Computed values

| Compound | Space group | Method | Result |
|---|---|---|---|
| Y₂Zn₅Ga₃ intermetallic | #72 | r2SCAN | imaginary part of the interband dielectric function at 3 eV 17; imaginary part of the interband dielectric function at 5 eV 8.2 |
| ZrIn₂ intermetallic | #65 | r2SCAN | imaginary part of the interband dielectric function at 0.5 eV 43; imaginary part of the interband dielectric function at 0.75 eV 32; imaginary part of the interband dielectric function at 1 eV 34; imaginary part of the interband dielectric function at 1.25 eV 27; imaginary part of the interband dielectric function at 1.5 eV 25; imaginary part of the interband dielectric function at 2 eV 25 |
| SrRhPF | #129 | r2SCAN | imaginary part of the interband dielectric function at 3 eV 6.8; imaginary part of the interband dielectric function at 5 eV 3.3 |
| Sr3CaNi | Pm-3m | r2SCAN | imaginary part of the interband dielectric function at 3 eV 4.4; imaginary part of the interband dielectric function at 5 eV 1.4 |
| vanadium indium antimonide V₆InSb | #200 | r2SCAN | imaginary part of the interband dielectric function at 0.5 eV 66; imaginary part of the interband dielectric function at 0.75 eV 45; imaginary part of the interband dielectric function at 1 eV 38; imaginary part of the interband dielectric function at 1.25 eV 34; imaginary part of the interband dielectric function at 1.5 eV 28; imaginary part of the interband dielectric function at 2 eV 27 |
| YZnIn intermetallic | #187 | r2SCAN | imaginary part of the interband dielectric function at 3 eV 14; imaginary part of the interband dielectric function at 5 eV 7.3 |
| Ca₅Ag₃ intermetallic | #140 | r2SCAN | imaginary part of the interband dielectric function at 3 eV 2.4; imaginary part of the interband dielectric function at 5 eV 2.9 |
| ScPd₂Al intermetallic | #194 | r2SCAN | imaginary part of the interband dielectric function at 0.5 eV 92; imaginary part of the interband dielectric function at 0.75 eV 33; imaginary part of the interband dielectric function at 1 eV 19; imaginary part of the interband dielectric function at 1.25 eV 17; imaginary part of the interband dielectric function at 1.5 eV 11; imaginary part of the interband dielectric function at 2 eV 6.7 |
| TbZn intermetallic | #221 | r2SCAN | imaginary part of the interband dielectric function at 0.5 eV 22; imaginary part of the interband dielectric function at 0.75 eV 18; imaginary part of the interband dielectric function at 1 eV 17; imaginary part of the interband dielectric function at 1.25 eV 22; imaginary part of the interband dielectric function at 1.5 eV 24; imaginary part of the interband dielectric function at 2 eV 20 |
| titanium niobium phosphide Ti₂NbP₂ | #127 | r2SCAN | imaginary part of the interband dielectric function at 0.5 eV 88; imaginary part of the interband dielectric function at 0.75 eV 48; imaginary part of the interband dielectric function at 1 eV 41; imaginary part of the interband dielectric function at 1.25 eV 37; imaginary part of the interband dielectric function at 1.5 eV 25; imaginary part of the interband dielectric function at 2 eV 17 |
| Ca4MgAl2 | R-3m | r2SCAN | imaginary part of the interband dielectric function at 0.5 eV 46; imaginary part of the interband dielectric function at 0.75 eV 38; imaginary part of the interband dielectric function at 1 eV 31; imaginary part of the interband dielectric function at 1.25 eV 17; imaginary part of the interband dielectric function at 1.5 eV 20; imaginary part of the interband dielectric function at 2 eV 11 |
| yttrium palladium zinc germanide Y₂Pd₃ZnGe₄ | #115 | r2SCAN | imaginary part of the interband dielectric function at 3 eV 12; imaginary part of the interband dielectric function at 5 eV 7.9 |
| La₅SnBi₄ intermetallic | #87 | r2SCAN+rVV10 | imaginary part of the interband dielectric function at 0.5 eV 21; imaginary part of the interband dielectric function at 0.75 eV 15; imaginary part of the interband dielectric function at 1 eV 14; imaginary part of the interband dielectric function at 1.25 eV 11; imaginary part of the interband dielectric function at 1.5 eV 9.4; imaginary part of the interband dielectric function at 2 eV 8.8 |
| CsCl-type GdAg | - | r2SCAN | imaginary part of the interband dielectric function at 3 eV 7.0; imaginary part of the interband dielectric function at 5 eV 6.7 |
| Sr₄Mg₃In intermetallic | #123 | r2SCAN | imaginary part of the interband dielectric function at 3 eV 4.9; imaginary part of the interband dielectric function at 5 eV 1.9 |
| Ta₁₄WSn intermetallic | #65 | r2SCAN | imaginary part of the interband dielectric function at 3 eV 15; imaginary part of the interband dielectric function at 5 eV 15 |